First-principles data

Formula, Functional, Remark, W_sep [J/m2]
cubic Co2MnSi(110) grown on cubic K2Se(110), r2SCAN+rVV10, this method failed a lab check: work of separation, 0.90